Q: What does DFT-HSE06 give for a gold substitutional on aluminum in Al2O3 glass (mean over sites) (remark: this method failed its lab check; a learned potential made the glass; only 3 of 6 sites gave a value)?
A: The effective correlation energy U for charge state 0 is 1.70 eV.

Q: What does DFT-HSE06 give for interstitial Fe in amorphous ZrO2 (mean over sites) (remark: this method failed its lab check; a learned potential made the glass)?
A: The effective correlation energy U for charge state +3 is 1.44 eV, the effective correlation energy U for charge state +2 is 1.70 eV and the effective correlation energy U for charge state +1 is 0.86 eV.

Task: estimate the DFT-HSE06 result for a fluorine substitutional on oxygen in HfO2 glass (mean over sites) (remark: this method failed its lab check; a learned potential made the glass; only 2 of 6 sites gave a value).
Answer: effective correlation energy U for charge state 0 -0.46 eV

Task: estimate the DFT-HSE06 result for Cu on Si's site in amorphous La2Si2O7 (mean over sites) (remark: this method failed its lab check; a learned potential made the glass).
Answer: effective correlation energy U for charge state -2 1.77 eV